Simulation summary

According to HSE06, NaAuF4 in I41/a has a computed electronic band gap of 4.7 eV.
According to r²SCAN, CsBeSb in P63/mmc, hexagonal has a magnetic moment of 0.0 μB per atom.